At the r2SCAN+rVV10 level, orthorhombic ThS2(100) deposited on cubic InP(110) shows a work of separation of 0.447 J/m2 and a minimum distance across the interface d_min of 2.10 Å.